When triclinic Gd4CoAt5 (P-1, no. 2) is calculated with r2SCAN+rVV10, the average Bader volume of Gd is 21.0 Å^3, the average Bader volume of Co is 29.6 Å^3 and the average Bader volume of At is 48.8 Å^3.
We ran r2SCAN+rVV10 on rhombohedral Tl4Sc3PaTe8 (R-3m, no. 166) and found that its average Bader volume of Tl is 31.3 Å^3, its average Bader volume of Sc is 12.4 Å^3, its average Bader volume of Pa is 23.4 Å^3 and its average Bader volume of Te is 40.9 Å^3.
We ran r2SCAN on tetragonal Sc2MgAl (P4/mmm, no. 123) and found that its average Bader volume of Sc is 14.7 Å^3, its average Bader volume of Mg is 10.1 Å^3 and its average Bader volume of Al is 38.4 Å^3.
We ran r2SCAN on Ti4Co4Si7 (I4/mmm) and found that its average Bader volume of Ti is 10.2 Å^3, its average Bader volume of Co is 12.1 Å^3 and its average Bader volume of Si is 14.2 Å^3.
We ran r2SCAN+rVV10 on orthorhombic K2AgCaBr5 (Cmc21, no. 36) and found that its average Bader volume of K is 21.6 Å^3, its average Bader volume of Ag is 23.3 Å^3, its average Bader volume of Ca is 13.9 Å^3 and its average Bader volume of Br is 38.9 Å^3.
We ran r2SCAN+U on Ni2FeTi3(PO4)6 (R3) and found that its average Bader volume of Ni is 10.3 Å^3, its average Bader volume of Fe is 9.1 Å^3, its average Bader volume of Ti is 6.8 Å^3, its average Bader volume of P is 2.8 Å^3 and its average Bader volume of O is 15.0 Å^3.
When cubic Zn3Ga8 (Pm-3m, no. 221) is calculated with r2SCAN, the average Bader volume of Zn is 15.8 Å^3 and the average Bader volume of Ga is 18.9 Å^3.
We ran r2SCAN on cubic MgTiPdZn (F-43m, no. 216) and found that its average Bader volume of Mg is 5.4 Å^3, its average Bader volume of Ti is 11.3 Å^3, its average Bader volume of Pd is 26.1 Å^3 and its average Bader volume of Zn is 19.7 Å^3.
When trigonal Sc2PdAl6 (P-3m1, no. 164) is calculated with r2SCAN, the average Bader volume of Sc is 12.5 Å^3, the average Bader volume of Pd is 29.5 Å^3 and the average Bader volume of Al is 17.2 Å^3.
We ran r2SCAN on Hf2PdPtSn2 (Pm) and found that its average Bader volume of Hf is 15.1 Å^3, its average Bader volume of Pd is 23.3 Å^3, its average Bader volume of Pt is 26.7 Å^3 and its average Bader volume of Sn is 23.5 Å^3.
We ran r2SCAN on monoclinic Ac5O4(SeO3)2Cl3 (C2/m, no. 12) and found that its average Bader volume of Ac is 22.3 Å^3, its average Bader volume of Se is 15.3 Å^3, its average Bader volume of Cl is 31.9 Å^3 and its average Bader volume of O is 14.7 Å^3.
We ran r2SCAN on orthorhombic Y6Fe (Pnma, no. 62) and found that its average Bader volume of Y is 28.7 Å^3 and its average Bader volume of Fe is 39.1 Å^3.